{"formula": "rhombohedral YbBiBr6", "sg": "#146", "xc": "r²SCAN+rVV10", "E above hull [meV/atom]": 1, "E_coh [eV per atom]": 3.05, "mass density [g/cm³]": 5.29, "SOC-corrected formation energy [eV per atom]": -1.303}
{"formula": "triclinic C20H19ClN2O", "sg": "#1", "xc": "r²SCAN+rVV10", "E above hull [meV/atom]": 158, "E_coh [eV per atom]": 5.06, "mass density [g/cm³]": 1.40}
{"formula": "monoclinic KCaMnCl5", "sg": "#15", "xc": "r²SCAN+U+rVV10", "E above hull [meV/atom]": 55, "mass density [g/cm³]": 2.23}
{"formula": "triclinic Cu2PS5", "sg": "#1", "xc": "r²SCAN+rVV10", "E above hull [meV/atom]": 88, "E_coh [eV per atom]": 3.59, "mass density [g/cm³]": 3.28}
{"formula": "tetragonal Rb3Ca2Cl7", "sg": "#139", "xc": "r²SCAN+rVV10", "E above hull [meV/atom]": 21, "E_coh [eV per atom]": 3.91, "mass density [g/cm³]": 2.57}
{"formula": "monoclinic Hg2PaF7", "sg": "#9", "xc": "r²SCAN+rVV10", "E above hull [meV/atom]": 0.0, "E_coh [eV per atom]": 4.44, "mass density [g/cm³]": 8.19, "SOC-corrected formation energy [eV per atom]": -2.991}
{"formula": "monoclinic Bi4ZnO9", "sg": "#13", "xc": "r2SCAN", "E above hull [meV/atom]": 64, "E_coh [eV per atom]": 3.70, "mass density [g/cm³]": 8.61, "SOC-corrected formation energy [eV per atom]": -0.977}
{"formula": "monoclinic Na3Pb2PaSe6", "sg": "#12", "xc": "r²SCAN+rVV10", "E above hull [meV/atom]": 0.0, "E_coh [eV per atom]": 3.98, "mass density [g/cm³]": 6.12, "SOC-corrected formation energy [eV per atom]": -1.223}
{"formula": "monoclinic K3Na2GaBr6", "sg": "#12", "xc": "r²SCAN+rVV10", "E above hull [meV/atom]": 57, "E_coh [eV per atom]": 3.06, "mass density [g/cm³]": 3.18}
{"formula": "hexagonal BaGdZn3GaO7", "sg": "#186", "xc": "r2SCAN", "E above hull [meV/atom]": 0.0, "E_coh [eV per atom]": 4.93, "mass density [g/cm³]": 6.13}
{"formula": "rhombohedral Li4Ho3TmS8", "sg": "#166", "xc": "r2SCAN", "E above hull [meV/atom]": 0.0, "mass density [g/cm³]": 4.92}
{"formula": "C18H34N4NiO14", "sg": "P-1", "xc": "r²SCAN+rVV10", "E above hull [meV/atom]": 92, "E_coh [eV per atom]": 4.57, "mass density [g/cm³]": 1.60}
{"formula": "trigonal Ce2PH2I", "sg": "#164", "xc": "r2SCAN", "E above hull [meV/atom]": 12, "E_coh [eV per atom]": 4.15, "mass density [g/cm³]": 5.85, "SOC-corrected formation energy [eV per atom]": -1.271}
{"formula": "rhombohedral ZnHfN2", "sg": "#166", "xc": "r2SCAN", "E above hull [meV/atom]": 99, "E_coh [eV per atom]": 5.43, "mass density [g/cm³]": 8.19, "SOC-corrected formation energy [eV per atom]": -1.073}
{"formula": "cubic Li4VF7", "sg": "#216", "xc": "r²SCAN+U", "E above hull [meV/atom]": 32, "mass density [g/cm³]": 2.48}
{"formula": "CeSe2S", "sg": "P21/m", "xc": "r²SCAN+rVV10", "E above hull [meV/atom]": 12, "E_coh [eV per atom]": 4.71, "mass density [g/cm³]": 5.24}
{"formula": "triclinic C12H17ClN2OS", "sg": "#2", "xc": "r²SCAN+rVV10", "E above hull [meV/atom]": 142, "E_coh [eV per atom]": 4.59, "mass density [g/cm³]": 1.44}
{"formula": "CsAsS", "sg": "C2/m", "xc": "r²SCAN+rVV10", "E above hull [meV/atom]": 50, "E_coh [eV per atom]": 3.16, "mass density [g/cm³]": 4.10}
{"formula": "monoclinic Cu3F8", "sg": "#14", "xc": "r2SCAN", "E above hull [meV/atom]": 20, "E_coh [eV per atom]": 3.39, "mass density [g/cm³]": 4.43}
{"formula": "orthorhombic BaAu2GeS4", "sg": "#20", "xc": "r2SCAN", "E above hull [meV/atom]": 0.0, "E_coh [eV per atom]": 3.96, "mass density [g/cm³]": 6.09, "SOC-corrected formation energy [eV per atom]": -0.878}
{"formula": "Rb2LaCeTe4", "sg": "P2/m", "xc": "r²SCAN+rVV10", "E above hull [meV/atom]": 0.0, "E_coh [eV per atom]": 4.24, "mass density [g/cm³]": 4.97, "SOC-corrected formation energy [eV per atom]": -1.698}
{"formula": "monoclinic Li2Co3F8", "sg": "#12", "xc": "r²SCAN+U", "E above hull [meV/atom]": 60, "mass density [g/cm³]": 3.80}
{"formula": "rhombohedral InNbF6", "sg": "#166", "xc": "r2SCAN", "E above hull [meV/atom]": 46, "E_coh [eV per atom]": 4.75, "mass density [g/cm³]": 3.86}
{"formula": "triclinic MnVF6", "sg": "#2", "xc": "r²SCAN+U", "E above hull [meV/atom]": 0.0, "mass density [g/cm³]": 3.46}